DFT results

Within r²SCAN, orthorhombic Zr₆CoRh₅ (space group Immm) is found to have a calculated VBM–CBM gap of 0.0 eV.
The (10-11) surface of CuGePSe (space group R3m) (ending in half a plane of Cu over Se) was studied in r²SCAN, where its work function equals 5.5 eV.
Within r²SCAN, orthorhombic CaAg₂ (space group Cmcm) is found to have an Ag–Ag nearest-neighbor distance of 2.85 Å and a minimum Ca–Ag interatomic distance of 3.01 Å.
Within HSE, rhombohedral Ta₂IrCo₃ (space group R3̄m) (remark: doubtful: the cells may be in different spin or electronic states, so their differences needn't come from the stated change; without LO-TO splitting) is found to have a highest Γ-point phonon frequency of 386 cm⁻¹.